DFT results

compound  space group  case  functional  remark  result
triclinic Ta₂SnS₆  P-1  -  rVV10  -  DOS within ~0.4 eV of EF 0.213 states/eV per atom; ΔE vs. C2/m order 21.01 meV per atom
Ti2ZrCo3  P4/mmm  -  DFT-r2SCAN  -  DOS within ~0.4 eV of EF 0.859 states/eV per atom
rhombohedral ordered CaNiSi₀.₇₅Ge₀.₂₅  R3  (0001) plane strained biaxially by +4.5%  DFT-HSE06  -  DOS within ~0.4 eV of EF 0.270 states/eV per atom; total energy per atom referenced to zero strain 29.74 meV per atom; average in-plane stress (σxx + σyy)/2 (tensile > 0) 5.058 GPa
hexagonal Pd₂Ge  -  -  AM05  -  DOS within ~0.4 eV of EF 0.244 states/eV per atom
tetragonal Zr₃AgZn₂  P4/mmm  Hf dopant on a Zr site (HfZr) (13-fold site), 1 out of 12  MS-PBEl  -  DOS within ~0.4 eV of EF 0.841 states/eV per atom
orthorhombic Au₃GeS₄  Pmn2₁  -  DFT-PBEsol  -  DOS within ~0.4 eV of EF 0.467 states/eV per atom
trigonal Al₃B₅N₅P₃  P3m1  -  r2SCAN+D3(BJ)  -  DOS within ~0.4 eV of EF 0.280 states/eV per atom
hexagonal Nb₃S₄  P6₃/m  B dopant on a S site (BS) (6-fold site), 1 out of 16  DFT-PBEsol  -  DOS within ~0.4 eV of EF 0.411 states/eV per atom
orthorhombic ordered Hf₂.₅Zr₀.₅GaO  Amm2  -  SOGGA  -  DOS within ~0.4 eV of EF 0.513 states/eV per atom; energy of mixing ΔE_mix (reference states: Zr₃GaO and Hf₃GaO, both in space group Cmcm) 2.288 meV per atom
hexagonal Ni₃In₂Bi  P6/mmm  33% unlike-species pairs, P6/mmm ordering  DFT-HSE06  doubtful: a label or description may not fit the structure that was computed  DOS within ~0.4 eV of EF 0.293 states/eV per atom
hexagonal BaAuCu  P-6m2  -  HISS  doubtful  DOS within ~0.4 eV of EF 0.321 states/eV per atom
triclinic ordered MoSe₁.₅Te₀.₂₅S₀.₂₅  P1  -  r2SCAN+D3(BJ)  -  DOS within ~0.4 eV of EF 0.252 states/eV per atom
AuCu2Zn  P4/mmm  neutral Au-on-Cu antisite, 32-atom cell  DFT (LDA)  -  DOS within ~0.4 eV of EF 0.293 states/eV per atom
infinite-layer CaCuO₂  -  vanadium dopant on a Cu site, 1 out of 8  DFT-PBEsol  -  DOS within ~0.4 eV of EF 0.222 states/eV per atom; spin polarisation of the electronic states near the Fermi level -2.43 %; M_tot per cell 0.532 μ_B; maximum atom-resolved spin moment 0.194 μ_B
rhombohedral As₁₀Te₃  R-3m  neutral As monovacancy (VAs) (site 1 of 5), 52-atom simulation cell  r2SCAN+D3(BJ)  -  DOS within ~0.4 eV of EF 0.202 states/eV per atom
Sc3N2  R-3m  C substituting for N, 1 in 14  DFT-PBEsol  -  DOS within ~0.4 eV of EF 0.569 states/eV per atom